r2SCAN with HSE06's shift run on amorphous SiCN:H (35 at.% Si, 24 at.% C, 12 at.% N and 29 at.% H, density 2.510 g/cm³) (remark: a learned potential made the glass; this method failed a lab check: refractive index) finished: refractive index at 633 nm = 2.304
MS-PBEl run on SrCaRh₂Zn (Imm2) finished: density of states N(E) averaged over approximately EF ± 0.2 eV = 0.726 states/eV per atom
r2SCAN run on Sr₃Pd₂Ag₉ (Immm) finished: perceptual lightness L* = 78, colour parameter a* = 5, b* value = 6, C*ab = 8
r2SCAN run on Zr3Ni (P4/mmm) (remark: metallic, and in good metals electrons carry most of the heat) finished: κe at 300 K (Wiedemann–Franz, PBEsol) = 17 W/m·K, Pugh's ratio B/G = 2.53, longitudinal elastic wave velocity (vl) = 4.96 km s⁻¹, shear wave velocity = 2.53 km s⁻¹, average sound speed v_avg = 2.83 km s⁻¹, Debye temperature (ΘD) = 313 K, minimum phonon thermal conductivity = 0.77 W/m·K
r2SCAN+rVV10 run on LiTl₃U₂S₆ (C2/m) finished: number of 3p electrons per sulfur atom in filled states = 4.5, S 3p-band center vs. EF (occupied states) = -3.22 eV
r2SCAN run on Cd2SnO4 (Pbam) finished: convex hull distance ΔE_hull = 0.0 meV atom⁻¹, crystal binding energy relative to isolated atoms = 3.94 eV per atom, density ρ = 7.62 g/cm³, formation energy per atom including spin-orbit coupling = -1.544 eV per atom
r2SCAN with spin–orbit coupling run on Pt₅InP (P4/mmm) (remark: The undoped crystal's own electrons and holes change the coefficient by 10 μV/K or more up to 10²⁰ per cm³ at 300 K, up to 10²¹ at 600 K and up to 10²¹ at 900 K, and the second set's often at heavier doping and lower temperature too. Those values, of which some even have their sign reversed, hang on the overlap, and on giving electrons and holes the same relaxation time. r2SCAN can close a real gap. HSE06 gives these bands no gap) finished: Seebeck coefficient at zero doping and T = 300 K = 0 uV/K, Seebeck coefficient at zero doping and T = 600 K = -3 uV/K, Seebeck coefficient at zero doping and T = 900 K = -7 uV/K
PBEsol run on Ca2AsH (Cmcm), neutral H vacancy, 32-atom cell finished: net spin magnetisation per cell = 1 Bohr magnetons, maximum local spin moment = 0.038 Bohr magnetons
r2SCAN with HSE06 band edges run on AgMgInF₆ (P4₂nm), aluminum substituting for magnesium, in the growth that favours it most (remark: further charges may be stable) finished: formation energy with the Fermi level at midgap = 1.47 eV
r2SCAN+U run on Mo₂O₄(P₂O₇) (Pnma) finished: optical permittivity ε_opt = 3.20, lowest optic-mode frequency ω_opt,min = 11 cm⁻¹, highest optical phonon frequency for q → 0 including the nonanalytic term = 1310 cm⁻¹, wavenumber span over which the real part of the dielectric function ε1 is negative, within 770 to 1250 cm⁻¹ = 12.5 cm⁻¹
r2SCAN with spin–orbit coupling run on OsGe₂ (osmium digermanide) (C2/m), holes (remark: The undoped crystal's own electrons and holes change the coefficient by 10 μV/K or more up to 10²⁰ per cm³ at 300 K, up to 10²⁰ at 600 K and up to 10²¹ at 900 K, and the second set's often at heavier doping and lower temperature too. Those values hang on the overlap, and on giving electrons and holes the same relaxation time. HSE06 gives these bands a gap of 0.22 eV) finished: thermoelectric power (TEP) at 600 K with doping of 1e+18 per cubic centimetre = 46 uV/K, thermoelectric power (TEP) at 600 K with doping of 1e+19 per cubic centimetre = 49 uV/K, thermoelectric power (TEP) at 600 K with doping of 1e+20 per cubic centimetre = 74 uV/K, thermoelectric power (TEP) at 600 K with doping of 1e+21 per cubic centimetre = 83 uV/K
Boltzmann equation in r2SCAN, with S's mass set to 79 run on Gd₃PS₃ (Pm3̄m), temperature: 300, mass of: S, mass: 79.0 finished: mean phonon Γ/ω at 300 K (r2SCAN BTE, atomic mass of one species altered) = 2.15 %, relative coherence contribution to the lattice thermal conductivity at 300 K (BTE, r2SCAN, one element's mass changed) = 2.27 %, four-phonon contribution to the total scattering rate of heat-carrying phonons at 300 K with one element's mass modified (BTE, r2SCAN) = 10.6 %, mean free path above which phonons carry half of the heat at 300 K (Boltzmann transport equation, r²SCAN, altered mass for one element) = 35.1 nm
r2SCAN+rVV10 run on Ba₃Sn₂As₄ (P2₁/c) finished: effective mass of electrons = 0.67 m0
r2SCAN shifted to the HSE06 gap run on LaAl3O6 (C2/c) finished: refractive index n for 589 nm light polarised nearly normal to the b–c plane = 1.71, nb(589 nm) = 1.73, refractive index (589 nm, 7° from c) = 1.77
r2SCAN run on SrCaRh₂N₂ (P4̄m2) finished: ratio of absorption cross-section to particle volume for a small sphere suspended in water at wavelengths of 400 to 700 nm = 27 μm²/μm³, ratio of absorption cross-section to particle volume for a small sphere suspended in water at wavelengths of 700 to 1350 nm = 8.1 μm²/μm³
r2SCAN+rVV10 with HSE06 band edges run on BaYCuSe₃ (Cmcm), potassium substituting for barium finished: charge-state transition level (0/-) referenced to the VBM = 0.04 eV, charge-state transition level (0/-) under the CBM = 1.74 eV
PBEsol run on Cu₂AgAl₃O₆ (C2/m) finished: E_form = -2.11 eV per atom
r2SCAN+rVV10 run on La₄SnSb₂ (I4̄2d), 119Sn Mössbauer effect finished: tin isomer shift referenced to SnO₂ or CaSnO₃ = 1.90 mm/s, Sn quadrupole splitting = -0.29 mm/s, EFG Vzz (Sn) = 3.56 ×10²¹ V/m², asymmetry parameter of the electric field gradient at Sn = 0.00
r2SCAN run on SrCaIrO₆ (P3̄1c) finished: mean-field critical temperature = 199 K, paramagnetic Curie temperature θp = 199 K, magnon band width = 145 meV
r2SCAN+rVV10 run on ThH₂I₂ (R3̄m) finished: calculated electronic band gap of a single layer = 2.74 eV, calculated SOC-included band gap Eg of the monolayer = 2.33 eV
r2SCAN run on Ag5BiS5 (C2/m) finished: elastic stiffness C46 = 1.3 GPa
r2SCAN run on Li₈CuN₃ (C2/m) finished: effective mass of electrons = 0.32 m0
EAM (force field) run on Zr3Fe2Cu (Cmmm) finished: cell volume per atom = 15.8 Å³ per atom
HSE06 run on FrTe (Pbam) finished: calculated widest gap in the density of states around EF = 1.812 eV, calculated highest occupied to lowest unoccupied eigenvalue gap = 1.812 eV